* SrIr4P3 (P4/mmm): DFT (r2SCAN) imaginary part of the interband dielectric function at 3 eV 13, imaginary part of the interband dielectric function at 5 eV 8.0
* monoclinic ScPdLaSe3 (P21/m), electrons in the conduction band: HSE06+SOC Seebeck coefficient S at T = 900 K and doping concentration 1e+18 cm⁻³ -74 uV/K, Seebeck coefficient S at T = 900 K and doping concentration 1e+19 cm⁻³ -123 uV/K, Seebeck coefficient S at T = 900 K and doping concentration 1e+20 cm⁻³ -165 uV/K
* Nb3BP (Cmcm): DFT (r2SCAN) G 110 GPa, Young's modulus 281 GPa, Poisson's coefficient ν 0.28, theoretical density 7.30 g/cm3, incompressibility K 208 GPa, universal elastic anisotropy index 0.52
* Sc5Hf (Amm2): DFT (r2SCAN) Sc 3d electron count per atom (filled states) 1.8, mean energy of the filled scandium 3d states measured from the Fermi level -0.95 eV, Hf 5d electron count per atom (filled states) 3.2, mean energy of the filled hafnium 5d states measured from the Fermi level -1.04 eV
* hexagonal Hg3AsS4Cl (P63mc): r2SCAN shifted to the HSE06 gap RI at 589 nm (polarization ⊥ c) 2.90, refractive index along the c axis at 589 nm 2.46
* hexagonal InZnMn4N2 (P-6m2): DFT (r2SCAN) average QTAIM atomic volume of Mn 11.3 Å^3, average QTAIM atomic volume of Zn 17.5 Å^3, average QTAIM atomic volume of In 21.7 Å^3, average QTAIM atomic volume of N 10.9 Å^3
* trigonal Th2N2Se (P-3m1), under uniaxial strain of -2% in the [1-100] direction: DFT (r2SCAN) softest optical mode frequency at q = 0 (negative if unstable) 97.50 cm-1, ⟨ε∞⟩ 7.423, long-wavelength index of refraction (isotropic average) 2.725
* tetragonal AlMg2AgSe4 (I-42m): r2SCAN+rVV10 and r2SCAN wavenumber of the most intense Raman band 156 cm-1, area percentage of the strongest Raman peak 32, scattering efficiency of the strongest Raman-active phonon 190 ×10⁻⁹ per cm per sr, total Raman efficiency S_tot 580 ×10⁻⁹ per cm per sr, isotropic average of the electronic dielectric tensor 5.06
* tetragonal Ge3O4 (P42/mbc), vacancy on the oxygen sublattice, 8g site at (0.33, 0.83, 0.25): r2SCAN with HSE06 band edges (remark: further charges may be stable) spectral width of the emission at room temperature (e⁻ capture, initial q = +1) 0.56 eV
* tetragonal Zn5HfSc4 (P4/mmm): DFT (r2SCAN) ΔHf -0.4 eV per atom
* rhombohedral WNa3O3F3 (R3), under uniaxial strain of +1.2% in the [0001] direction: DFT-PBEsol static dielectric constant ε0 6
* rhombohedral Ta8Ge (R-3): DFT (r2SCAN) G 51.7 GPa, Young's modulus 142 GPa
* orthorhombic Ta3N5(001) on a zinc-blende AlSb(110) substrate: r2SCAN+rVV10 with HSE06 band edges hole barrier from the film into the substrate -2.02 eV, electron barrier from the substrate into the film -1.33 eV
* monoclinic GaBeCuSe3 (Cm), (0 1 0) facet: the study of adsorption in HSE06+D4 (starting from r2SCAN's structures) (remark: at this coverage) H adsorption energy (HSE06+D4) 0.84 eV
* trigonal InNbTaC (P-3m1): DFT (r2SCAN) G 107 GPa, Young's modulus 268 GPa, Poisson's coefficient ν 0.25, theoretical density 10.6 g/cm3, incompressibility K 178 GPa, universal elastic anisotropy index 0.11
* orthorhombic Cu3MgSr3 (Cmcm): DFT (r2SCAN) stiffness matrix element C11 52.1 GPa, stiffness matrix element C12 26.0 GPa, stiffness matrix element C13 26.9 GPa, stiffness matrix element C22 41.6 GPa, stiffness matrix element C23 21.2 GPa, stiffness matrix element C33 48.7 GPa
* triclinic ZnMg3Na4H12 (P-1): hybrid DFT (HSE06) calculated minimum direct energy gap 3.14 eV
* orthorhombic Al2CuPt2Zr3Mg (Amm2): TM density of states N(E) averaged over approximately EF ± 0.2 eV 0.399 states/eV per atom
* tetragonal AgSr8 (I4/mmm): DFT (r2SCAN) imaginary part of the interband dielectric function at 0.5 eV 74, imaginary part of the interband dielectric function at 0.75 eV 52, imaginary part of the interband dielectric function at 1 eV 32, imaginary part of the interband dielectric function at 1.25 eV 17, imaginary part of the interband dielectric function at 1.5 eV 10, imaginary part of the interband dielectric function at 2 eV 4.8
* A15 V3Pd (Pm-3n), Ti substituting for Pd, 1 in 8: vdW-DF3-opt2 density of states N(E) averaged over approximately EF ± 0.4 eV 1.245 states/eV per atom
* trigonal AcGeSbO6 (P-31c): DFT (r2SCAN) average QTAIM atomic volume of Ac 22.6 Å^3, average QTAIM atomic volume of Ge 6.2 Å^3, average QTAIM atomic volume of Sb 9.0 Å^3, average QTAIM atomic volume of O 14.5 Å^3
* monoclinic Ni2Ti2SiGe (P21/m), under 8 GPa: hybrid DFT (HSE06) (remark: doubtful: the average over energy may be far from the value at the Fermi level itself, and can even change the other way) density of states N(E) averaged over approximately EF ± 0.4 eV 0.208 states/eV per atom
* calcium sulfite hemihydrate (Ca2(SO3)2·H2O): DFT (r2SCAN) magnitude of CQ(H) 0.242 MHz, highest zero-field quadrupole resonance frequency of the H nuclei 0.188 MHz, electric field gradient Vzz at S -19.7 ×10²¹ V/m², S quadrupolar asymmetry parameter ηQ 0.03, magnitude of CQ(S) 33.0 MHz, highest zero-field quadrupole resonance frequency of the S nuclei 16.5 MHz
* triclinic C28H22CuN4O6 (P-1): r2SCAN+rVV10 nearest-neighbour bond length d(H–C) 1.08 angstrom, nearest-neighbour bond length d(C–O) 1.23 angstrom, nearest-neighbour bond length d(N–C) 1.33 angstrom, shortest C–C bond length 1.37 angstrom, nearest-neighbour bond length d(Cu–O) 1.97 angstrom